Calculated properties

r2SCAN gives Mn5Ir in Cmmm (remark: the magnetic order is undecided) a total magnetic moment per atom of 0.50 μB per atom.
r2SCAN predicts that Sr5Mg4In in P4/mmm has a principal EFG component V_zz at the In site of -4.73 ×10²¹ V/m², a η_Q(In) of 0.00, an absolute value of the nuclear quadrupole coupling constant of indium of 88.2 MHz and a highest In NQR frequency of 14.7 MHz.
r2SCAN gives La4Cu in I4/m an interband imaginary permittivity ε″ at 0.5 eV of 81, an interband imaginary permittivity ε″ at 0.75 eV of 55, an interband imaginary permittivity ε″ at 1 eV of 43, an interband imaginary permittivity ε″ at 1.25 eV of 38, an interband imaginary permittivity ε″ at 1.5 eV of 33 and an interband imaginary permittivity ε″ at 2 eV of 23.
r²SCAN+rVV10 predicts that F-43m ZnS(110) on Pnma YF3(010) has a W_sep of 0.31 J/m^2, a shortest nearest-neighbour distance across the interface of 2.09 Å and an interface dipole potential step ΔV of 0.04 eV.
HSE06 predicts that Ti2NbSi3 in P-6m2 (cell parameters taken from Ti2NbAl3) has a density of states within about 0.2 eV of the Fermi energy of 0.378 states/eV per atom.
r²SCAN+U predicts that KMo3O8 in C2/c has an atomic volume of 17.3 A^3/atom.
r²SCAN with HSE06 band edges gives the Li_Sc defect in LiScO2 in I4_1/amd (under the most favorable growth conditions for the defect) a defect formation energy at mid-gap of -0.76 eV.
r²SCAN with spin–orbit coupling gives Ta2CoNiIr2Zn2 in P-4m2 a MAE density of 0.95 MJ/m³ and an E_MCA of 0.67 meV per magnetic atom.
r²SCAN+rVV10 predicts that Bi (01-12)/single-layer HfS2 has an ideal work of separation (unrelaxed) of 0.344 J/m^2 and a contact work function of 4.264 eV.
r²SCAN+U gives CrRhO4 in Cmmm a ρλ along the worst axis of 34.1 ×10⁻¹⁶ Ω m² and a degree of spin polarization of the current of 71 %.
r²SCAN+rVV10 predicts that BaCeCuS3 in Cmcm has a total magnetic moment per atom of 0.00 μB per atom.
r2SCAN gives Mg2Cu3Ge in R-3m a ρλ along the worst axis of 12.9 ×10⁻¹⁶ Ω m².